Computed values

## LiAgO₂ in No. 53
HSE12s+SOC results
unit cell volume: 90.61 Å³
number of atoms in the cell: 8

## Li₂U₄O₁₃ in No. 139
r2SCAN+U results
unit cell volume: 597.7 Å³
number of atoms in the cell: 38

## Mg₆Pt₂Ga in No. 71
DFT (r2SCAN) results
unit cell volume: 707.8 Å³
number of formula units Z: 4

## Na₅Mn₄AlO₁₀ in No. 12
r2SCAN+U+rVV10 results
unit cell volume: 421.6 Å³
number of formula units Z: 2

## D022 TaNi3 in I4/mmm
DFT (r2SCAN) results
unit cell volume (Z = 2): 96.08 Å³

## AsSI in C2/m
HSE06+D3(BJ) results
unit cell volume: 307.9 Å³
number of formula units Z: 4

## rock-salt LaP in No. 225
MACE-MPA-0 (machine-learned potential) results
unit cell volume: 222.3 Å³
number of formula units Z: 4

## tetragonal Cr₂B
DFT (r2SCAN) results
unit cell volume: 110.8 Å³
number of formula units Z: 4

## Hf3VO8 in C2/m
CHGNet 0.3.0 (machine-learned potential) results
unit cell volume (Z = 2): 290.2 Å³

## Pb₃Si₃N₈ in No. 146
DFT (PBEsol) results
unit cell volume (hexagonal axes, Z = 3): 537.9 Å³

## InGeTe₂ in No. 123
DFT (r2SCAN) results
unit cell volume: 114.0 Å³
number of formula units Z: 1

## Be₄BO₄N in No. 36
DFT (r2SCAN) results
unit cell volume (Z = 4): 265.6 Å³

## AlSiS₃ in No. 162
PET-OMAD-S+D3(BJ) (machine-learned potential) results
unit cell volume: 182.2 Å³
number of atoms in the cell: 10

## SnGa₇ in No. 146
DFT (r2SCAN) results
unit cell volume (hexagonal axes): 469.4 Å³
number of formula units Z: 3
volume per atom: 19.56 Å³

## ZrWTaC₃ in No. 156
DFT (PBE) results
unit cell volume (6 atoms): 68.52 Å³

## In7N2P4As in R3m
DFT (r2SCAN) results
unit cell volume (hexagonal axes): 968.0 Å³
number of atoms in the cell: 42
volume per atom: 23.05 Å³